Calculated properties

r2SCAN+rVV10 with HSE06 band edges predicts that SrF$_{2}$ (110)/CuGaSe$_{2}$ (101), lattice match 2 has a barrier height for holes going from SrF$_{2}$ to CuGaSe$_{2}$ of -4.50 eV and a barrier height for electrons going from CuGaSe$_{2}$ to SrF$_{2}$ of 3.20 eV.
r2SCAN+rVV10 predicts that C3H3CsN2O3S [P21/c] has a calculated smallest direct gap of 4.97 eV.
r2SCAN with HSE06 band edges gives a Rh vacancy (V$_{\mathrm{Rh}}$) in ternary skutterudite Rh$_{2}$Ge$_{3}$Se$_{3}$ [R-3, rhombohedral] (18f site at (0.0, 0.5, 0.25), most favorable growth conditions for the defect) a defect formation energy at the valence band maximum (q = 0) of 2.51 eV, a defect formation energy at the valence band maximum (q = -1) of 2.52 eV, a defect formation energy at the valence band maximum (q = -2) of 2.98 eV and a defect formation energy at the valence band maximum (q = -3) of 3.56 eV.
HSE06 with spin–orbit coupling gives electrons in CdGa2SnAs4 [I-42m] a 600 K Seebeck coefficient when doped to 1e+18 carriers per cubic centimeter of -207 μV/K and a 600 K Seebeck coefficient when doped to 1e+19 carriers per cubic centimeter of -78 μV/K.
r2SCAN+U predicts that MnLaO$_{4}$ [P2$_{1}$/c, monoclinic] has a G of 42.0 GPa, a modulus of elasticity in tension of 111 GPa, a Poisson ratio (ν) of 0.32, a density ρ of 5.21 g/cm³, a bulk modulus of elasticity of 103 GPa and a Ranganathan–Ostoja-Starzewski anisotropy index of 0.93.
r2SCAN+U predicts that Li2UF6 [P-31m] has a splitting between the top valence band and the next same-spin band of 0.07 eV.
DFT-r2SCAN gives a (100)-oriented surface of AlTa$_{3}$ [Pm-3n, cubic] a H$_{2}$O adsorption energy ΔE$_{ads}$ in the molecular state from r2SCAN of -1.02 eV.
DFT-r2SCAN gives a (210)-oriented surface of CsCl-type FeV an E$_{surf}$ of 2.7 J m-2.
WC predicts that a (110)-oriented surface of ZnCsI$_{3}$ [C2/m, monoclinic] (8.2 Å thin film) has a surface electron affinity of 2.6 eV.
DFT-r2SCAN gives L21 SnCuRh$_{2}$ a lowest Γ-point phonon frequency excluding acoustic modes (imaginary reported as negative) of 171.0 cm-1.
DFT-r2SCAN gives yttrium monoxide [R-3m, rhombohedral] (remark: may be too low, without LO-TO splitting) a max. phonon frequency of 598 cm-1.
DFT-r2SCAN gives W2Al5 [P4/mbm] a G of 88.9 GPa, a modulus of elasticity in tension of 224 GPa, a Poisson ratio (ν) of 0.26, a density ρ of 7.36 g/cm³, a bulk modulus of elasticity of 153 GPa and a Ranganathan–Ostoja-Starzewski anisotropy index of 0.67.